Computed values

Task: estimate the HSE06+SOC result for valence-band holes in YAg3S3 in R-3, no. 148.
Answer: thermoelectric power (TEP) at 600 K with doping of 1e+18 per cubic centimetre 678 uV/K, thermoelectric power (TEP) at 600 K with doping of 1e+19 per cubic centimetre 480 uV/K, thermoelectric power (TEP) at 600 K with doping of 1e+20 per cubic centimetre 290 uV/K and thermoelectric power (TEP) at 600 K with doping of 1e+21 per cubic centimetre 114 uV/K

Q: What does r²SCAN+SOC give for holes in CdCN3H6I3 in Cc?
A: The thermoelectric power (TEP) at 600 K with doping of 1e+18 per cubic centimetre is 694 uV/K, the thermoelectric power (TEP) at 600 K with doping of 1e+19 per cubic centimetre is 496 uV/K, the thermoelectric power (TEP) at 600 K with doping of 1e+20 per cubic centimetre is 300 uV/K and the thermoelectric power (TEP) at 600 K with doping of 1e+21 per cubic centimetre is 108 uV/K.

Q: What does HSE06+SOC give for valence-band holes in Na2UTeO7 in Ama2, no. 40 (remark: The holes are so heavy that they may hop rather than move in bands, which the calculation assumes)?
A: The thermoelectric power (TEP) at 600 K with doping of 1e+18 per cubic centimetre is 793 uV/K, the thermoelectric power (TEP) at 600 K with doping of 1e+19 per cubic centimetre is 594 uV/K, the thermoelectric power (TEP) at 600 K with doping of 1e+20 per cubic centimetre is 396 uV/K and the thermoelectric power (TEP) at 600 K with doping of 1e+21 per cubic centimetre is 196 uV/K.

Q: What does HSE06+SOC give for electrons in VSbO2F6 in P-1 (remark: The electrons are so heavy that they may hop rather than move in bands, which the calculation assumes)?
A: The thermoelectric power (TEP) at 600 K with doping of 1e+18 per cubic centimetre is -783 uV/K, the thermoelectric power (TEP) at 600 K with doping of 1e+19 per cubic centimetre is -585 uV/K, the thermoelectric power (TEP) at 600 K with doping of 1e+20 per cubic centimetre is -386 uV/K and the thermoelectric power (TEP) at 600 K with doping of 1e+21 per cubic centimetre is -180 uV/K.

Task: estimate the r²SCAN+SOC result for valence-band holes in LaCuSe2 in P2_1/c, no. 14.
Answer: thermoelectric power (TEP) at 600 K with doping of 1e+18 per cubic centimetre 532 uV/K, thermoelectric power (TEP) at 600 K with doping of 1e+19 per cubic centimetre 337 uV/K, thermoelectric power (TEP) at 600 K with doping of 1e+20 per cubic centimetre 168 uV/K and thermoelectric power (TEP) at 600 K with doping of 1e+21 per cubic centimetre 81 uV/K

Q: What does r²SCAN+SOC give for holes in Li7NbO6 in R3?
A: The thermoelectric power (TEP) at 600 K with doping of 1e+18 per cubic centimetre is 774 uV/K, the thermoelectric power (TEP) at 600 K with doping of 1e+19 per cubic centimetre is 576 uV/K, the thermoelectric power (TEP) at 600 K with doping of 1e+20 per cubic centimetre is 380 uV/K and the thermoelectric power (TEP) at 600 K with doping of 1e+21 per cubic centimetre is 205 uV/K.

Task: estimate the r²SCAN+SOC result for valence-band holes in elpasolite Cs2NaLaCl6 in Fm-3m, no. 225.
Answer: thermoelectric power (TEP) at 600 K with doping of 1e+18 per cubic centimetre 805 uV/K, thermoelectric power (TEP) at 600 K with doping of 1e+19 per cubic centimetre 607 uV/K, thermoelectric power (TEP) at 600 K with doping of 1e+20 per cubic centimetre 408 uV/K and thermoelectric power (TEP) at 600 K with doping of 1e+21 per cubic centimetre 209 uV/K

Task: estimate the r²SCAN+SOC result for valence-band holes in As2Se3 in P-3m1, no. 164 (remark: The undoped crystal's own electrons and holes change the coefficient by 10 μV/K or more up to 10¹⁸ per cm³ at 600 K and up to 10¹⁹ at 900 K, and the second set's often at heavier doping and lower temperature too. Those values, of which some even have their sign reversed, hang on the gap, and on giving electrons and holes the same relaxation time. r2SCAN usually makes a gap too narrow. HSE06 gives these bands a gap of 0.83 eV).
Answer: thermoelectric power (TEP) at 600 K with doping of 1e+18 per cubic centimetre 576 uV/K, thermoelectric power (TEP) at 600 K with doping of 1e+19 per cubic centimetre 486 uV/K, thermoelectric power (TEP) at 600 K with doping of 1e+20 per cubic centimetre 293 uV/K and thermoelectric power (TEP) at 600 K with doping of 1e+21 per cubic centimetre 122 uV/K

Q: What does r²SCAN+SOC give for electrons in Ca2BiVO6 in Cmc21 (remark: The electrons are so heavy that they may hop rather than move in bands, which the calculation assumes)?
A: The thermoelectric power (TEP) at 600 K with doping of 1e+18 per cubic centimetre is -820 uV/K, the thermoelectric power (TEP) at 600 K with doping of 1e+19 per cubic centimetre is -622 uV/K, the thermoelectric power (TEP) at 600 K with doping of 1e+20 per cubic centimetre is -424 uV/K and the thermoelectric power (TEP) at 600 K with doping of 1e+21 per cubic centimetre is -225 uV/K.

Task: estimate the HSE06+SOC result for valence-band holes in Sr2RhTaO6 in I4/m, no. 87.
Answer: thermoelectric power (TEP) at 600 K with doping of 1e+18 per cubic centimetre 806 uV/K, thermoelectric power (TEP) at 600 K with doping of 1e+19 per cubic centimetre 608 uV/K, thermoelectric power (TEP) at 600 K with doping of 1e+20 per cubic centimetre 410 uV/K and thermoelectric power (TEP) at 600 K with doping of 1e+21 per cubic centimetre 218 uV/K

Task: estimate the r²SCAN+SOC result for n-type carriers in ZrSnTe in P4/nmm, no. 129 (remark: The undoped crystal's own electrons and holes change the coefficient by 10 μV/K or more up to 10²¹ per cm³ at 300 K, up to 10²¹ at 600 K and up to 10²¹ at 900 K, and the second set's often at heavier doping and lower temperature too. Those values, of which some even have their sign reversed, hang on the overlap, and on giving electrons and holes the same relaxation time. r2SCAN can close a real gap. HSE06 gives these bands no gap).
Answer: thermoelectric power (TEP) at 600 K with doping of 1e+18 per cubic centimetre 17 uV/K and thermoelectric power (TEP) at 600 K with doping of 1e+19 per cubic centimetre 16 uV/K

Task: estimate the HSE06+SOC result for n-type carriers in Ba(PF6)2 in P-4m2, no. 115.
Answer: thermoelectric power (TEP) at 600 K with doping of 1e+18 per cubic centimetre -523 uV/K, thermoelectric power (TEP) at 600 K with doping of 1e+19 per cubic centimetre -327 uV/K and thermoelectric power (TEP) at 600 K with doping of 1e+20 per cubic centimetre -146 uV/K

Q: What does r²SCAN+SOC give for n-type carriers in Ag2HgGeTe3Se in Cm, no. 8 (remark: The undoped crystal's own electrons and holes change the coefficient by 10 μV/K or more up to 10¹⁸ per cm³ at 300 K, up to 10¹⁹ at 600 K and up to 10¹⁹ at 900 K, and the second set's often at heavier doping and lower temperature too. Those values hang on the gap, and on giving electrons and holes the same relaxation time. r2SCAN usually makes a gap too narrow. HSE06 gives these bands a gap of 0.38 eV)?
A: The thermoelectric power (TEP) at 600 K with doping of 1e+18 per cubic centimetre is -108 uV/K, the thermoelectric power (TEP) at 600 K with doping of 1e+19 per cubic centimetre is -180 uV/K and the thermoelectric power (TEP) at 600 K with doping of 1e+20 per cubic centimetre is -122 uV/K.

Task: estimate the r²SCAN+SOC result for electrons in ZnS in P3m1.
Answer: thermoelectric power (TEP) at 600 K with doping of 1e+18 per cubic centimetre -380 uV/K, thermoelectric power (TEP) at 600 K with doping of 1e+19 per cubic centimetre -192 uV/K and thermoelectric power (TEP) at 600 K with doping of 1e+20 per cubic centimetre -58 uV/K

Q: What does r²SCAN+SOC give for valence-band holes in Hg3Te2Br2 in I2_13, no. 199?
A: The thermoelectric power (TEP) at 600 K with doping of 1e+18 per cubic centimetre is 792 uV/K, the thermoelectric power (TEP) at 600 K with doping of 1e+19 per cubic centimetre is 594 uV/K, the thermoelectric power (TEP) at 600 K with doping of 1e+20 per cubic centimetre is 395 uV/K and the thermoelectric power (TEP) at 600 K with doping of 1e+21 per cubic centimetre is 199 uV/K.

Task: estimate the HSE06+SOC result for valence-band holes in Sr2Sb2O2S3 in C2/m, no. 12.
Answer: thermoelectric power (TEP) at 600 K with doping of 1e+18 per cubic centimetre 559 uV/K, thermoelectric power (TEP) at 600 K with doping of 1e+19 per cubic centimetre 363 uV/K, thermoelectric power (TEP) at 600 K with doping of 1e+20 per cubic centimetre 182 uV/K and thermoelectric power (TEP) at 600 K with doping of 1e+21 per cubic centimetre 75 uV/K